[r2SCAN+rVV10] beta-bismuth(I) iodide: single-crystal elastic constant C44 = 2.5 GPa, single-crystal elastic constant C55 = 8.8 GPa, single-crystal elastic constant C66 = 12.9 GPa, single-crystal elastic constant C15 = 1.7 GPa, single-crystal elastic constant C25 = 2.3 GPa, single-crystal elastic constant C35 = -5.9 GPa
[r²SCAN] Pt₂TiCa (space group P4/mmm): single-crystal elastic constant C11 = 147 GPa, single-crystal elastic constant C12 = 113 GPa, single-crystal elastic constant C13 = 84.7 GPa, single-crystal elastic constant C33 = 187 GPa, single-crystal elastic constant C44 = 42.4 GPa, single-crystal elastic constant C66 = 52.5 GPa
[r2SCAN and HSE06] AlGaCuO₄ (space group P4₁22): single-crystal elastic constant C11 = 397 GPa, single-crystal elastic constant C12 = 109 GPa, single-crystal elastic constant C13 = 157 GPa, single-crystal elastic constant C33 = 247 GPa, single-crystal elastic constant C44 = 111 GPa, single-crystal elastic constant C66 = 52.3 GPa
[r²SCAN] InMoNb₂ (space group P4/mmm): single-crystal elastic constant C11 = 240 GPa, single-crystal elastic constant C12 = 129 GPa, single-crystal elastic constant C13 = 146 GPa, single-crystal elastic constant C33 = 182 GPa, single-crystal elastic constant C44 = 85.7 GPa, single-crystal elastic constant C66 = 87.0 GPa
[r2SCAN+rVV10] C₁₂H₈CoN₂O₆ (space group C2/c): single-crystal elastic constant C44 = 11.1 GPa, single-crystal elastic constant C55 = 15.5 GPa, single-crystal elastic constant C66 = 6.2 GPa, single-crystal elastic constant C15 = -5.9 GPa, single-crystal elastic constant C25 = 5.8 GPa, single-crystal elastic constant C35 = -5.2 GPa
[r²SCAN] Mg2ZrTiN4 (space group P2/m): single-crystal elastic constant C44 = 159 GPa, single-crystal elastic constant C55 = 129 GPa, single-crystal elastic constant C66 = 141 GPa, single-crystal elastic constant C15 = 27.3 GPa, single-crystal elastic constant C25 = -31.1 GPa, single-crystal elastic constant C35 = -30.9 GPa
[r2SCAN+rVV10] C₈H₁₆N₂O₃ (space group P-1): single-crystal elastic constant C24 = 4.1 GPa, single-crystal elastic constant C25 = -0.5 GPa, single-crystal elastic constant C26 = 6.5 GPa, single-crystal elastic constant C34 = 0.4 GPa, single-crystal elastic constant C35 = -3.9 GPa, single-crystal elastic constant C36 = -1.2 GPa
[r²SCAN] Mn₂ScYGe₂C (space group Cm): single-crystal elastic constant C11 = 180 GPa, single-crystal elastic constant C12 = 62.9 GPa, single-crystal elastic constant C13 = 39.8 GPa, single-crystal elastic constant C22 = 159 GPa, single-crystal elastic constant C23 = 90.0 GPa, single-crystal elastic constant C33 = 166 GPa
[r²SCAN] P2O5 (space group Fdd2): single-crystal elastic constant C11 = 115 GPa, single-crystal elastic constant C12 = 41.2 GPa, single-crystal elastic constant C13 = 35.5 GPa, single-crystal elastic constant C22 = 159 GPa, single-crystal elastic constant C23 = 11.7 GPa, single-crystal elastic constant C33 = 35.9 GPa
[r2SCAN+U] V₂TaSnO₈ (space group Cmmm): single-crystal elastic constant C11 = 502 GPa, single-crystal elastic constant C12 = 29.0 GPa, single-crystal elastic constant C13 = 152 GPa, single-crystal elastic constant C22 = 439 GPa, single-crystal elastic constant C23 = 186 GPa, single-crystal elastic constant C33 = 468 GPa
[r²SCAN] Mn4AlGe (space group Pmc21): single-crystal elastic constant C11 = 136 GPa, single-crystal elastic constant C12 = 47.5 GPa, single-crystal elastic constant C13 = 55.7 GPa, single-crystal elastic constant C22 = 171 GPa, single-crystal elastic constant C23 = 21.6 GPa, single-crystal elastic constant C33 = 172 GPa
[r²SCAN] GaCu₄Sc (space group F-43m): single-crystal elastic constant C11 = 199 GPa, single-crystal elastic constant C12 = 101 GPa, single-crystal elastic constant C44 = 76.1 GPa
[r²SCAN] La2MgZn (space group P4/mmm): single-crystal elastic constant C11 = 80.6 GPa, single-crystal elastic constant C12 = 6.1 GPa, single-crystal elastic constant C13 = 32.6 GPa, single-crystal elastic constant C33 = 56.5 GPa, single-crystal elastic constant C44 = 37.5 GPa, single-crystal elastic constant C66 = 9.4 GPa
[r2SCAN+U] V₂HfMgO₆ (space group P1): single-crystal elastic constant C44 = 93.5 GPa, single-crystal elastic constant C55 = 84.7 GPa, single-crystal elastic constant C66 = 91.3 GPa, single-crystal elastic constant C14 = 0.3 GPa, single-crystal elastic constant C15 = 1.6 GPa, single-crystal elastic constant C16 = -12.4 GPa
[r²SCAN] Zr₂La (space group Cmcm): single-crystal elastic constant C44 = 26.7 GPa, single-crystal elastic constant C55 = 23.5 GPa, single-crystal elastic constant C66 = 10.0 GPa
[r2SCAN+U] Fe₂GdBaO₅ (space group Pmma): single-crystal elastic constant C44 = 46.1 GPa, single-crystal elastic constant C55 = 44.3 GPa, single-crystal elastic constant C66 = 112 GPa
[r2SCAN+rVV10] Y₄GeSbTe₂ (space group P2/m): single-crystal elastic constant C46 = 19.2 GPa
[r2SCAN+rVV10] C₁₀H₂₄CdCl₂N₄S₂ (space group P-1): single-crystal elastic constant C45 = -0.1 GPa, single-crystal elastic constant C46 = 1.2 GPa, single-crystal elastic constant C56 = 0.1 GPa
[r²SCAN] SnGaCo (space group C2/m): single-crystal elastic constant C11 = 236 GPa, single-crystal elastic constant C12 = 72.7 GPa, single-crystal elastic constant C13 = 66.6 GPa, single-crystal elastic constant C22 = 130 GPa, single-crystal elastic constant C23 = 72.0 GPa, single-crystal elastic constant C33 = 144 GPa
[r²SCAN] BaLi₂P₂O₇ (space group C2/c): single-crystal elastic constant C44 = 46.6 GPa, single-crystal elastic constant C55 = 38.9 GPa, single-crystal elastic constant C66 = 37.4 GPa, single-crystal elastic constant C15 = -1.9 GPa, single-crystal elastic constant C25 = 1.6 GPa, single-crystal elastic constant C35 = 1.2 GPa
[r²SCAN] Cu₃LaP₂ (space group C2/m): single-crystal elastic constant C46 = 27.1 GPa
[r²SCAN] Zn₃BaP₃ (space group Pm-3n): single-crystal elastic constant C11 = 77.9 GPa, single-crystal elastic constant C12 = 62.8 GPa, single-crystal elastic constant C44 = 19.2 GPa
[r²SCAN] ThSm₂S₅ (space group Pnma): single-crystal elastic constant C11 = 112 GPa, single-crystal elastic constant C12 = 52.6 GPa, single-crystal elastic constant C13 = 52.8 GPa, single-crystal elastic constant C22 = 152 GPa, single-crystal elastic constant C23 = 48.0 GPa, single-crystal elastic constant C33 = 128 GPa
[r²SCAN] Ba2RhIn2 (space group C2/m): single-crystal elastic constant C44 = 17.3 GPa, single-crystal elastic constant C55 = 17.2 GPa, single-crystal elastic constant C66 = 10.5 GPa, single-crystal elastic constant C15 = 1.0 GPa, single-crystal elastic constant C25 = 6.2 GPa, single-crystal elastic constant C35 = 0.9 GPa
[r²SCAN] Sn₃Ir₂Ca₂ (space group C2/m): single-crystal elastic constant C44 = 62.7 GPa, single-crystal elastic constant C55 = 44.9 GPa, single-crystal elastic constant C66 = 33.8 GPa, single-crystal elastic constant C15 = 6.0 GPa, single-crystal elastic constant C25 = 2.7 GPa, single-crystal elastic constant C35 = 28.8 GPa
[r²SCAN] Zn₈PdTi₂ (space group C2/m): single-crystal elastic constant C46 = 2.6 GPa
[r2SCAN+rVV10] RhY₇Br₁₂ (space group R-3): single-crystal elastic constant C11 = 45.5 GPa, single-crystal elastic constant C12 = 14.1 GPa, single-crystal elastic constant C13 = 12.2 GPa, single-crystal elastic constant C33 = 20.9 GPa, single-crystal elastic constant C44 = 16.8 GPa, single-crystal elastic constant C14 = 6.7 GPa
[r²SCAN] C15 Fe₂Hf: single-crystal elastic constant C11 = 261 GPa, single-crystal elastic constant C12 = 101 GPa, single-crystal elastic constant C44 = 109 GPa
[r²SCAN] ordered HfGe₀.₅Si₀.₅ (space group Amm2): single-crystal elastic constant C44 = 76.6 GPa, single-crystal elastic constant C55 = 62.8 GPa, single-crystal elastic constant C66 = 155 GPa
[r2SCAN+rVV10] BiMgBaH (space group P3m1): single-crystal elastic constant C11 = 83.7 GPa, single-crystal elastic constant C12 = 27.0 GPa, single-crystal elastic constant C13 = 18.1 GPa, single-crystal elastic constant C33 = 40.3 GPa, single-crystal elastic constant C44 = 28.5 GPa, single-crystal elastic constant C14 = -10.0 GPa
[r²SCAN] TiFeSn (space group Pnma): single-crystal elastic constant C11 = 124 GPa, single-crystal elastic constant C12 = 58.7 GPa, single-crystal elastic constant C13 = 64.3 GPa, single-crystal elastic constant C22 = 211 GPa, single-crystal elastic constant C23 = 89.6 GPa, single-crystal elastic constant C33 = 208 GPa
[r²SCAN] In₂Ir₄SrGe₄ (space group I-42m): single-crystal elastic constant C11 = 261 GPa, single-crystal elastic constant C12 = 59.5 GPa, single-crystal elastic constant C13 = 107 GPa, single-crystal elastic constant C33 = 243 GPa, single-crystal elastic constant C44 = 99.9 GPa, single-crystal elastic constant C66 = 67.8 GPa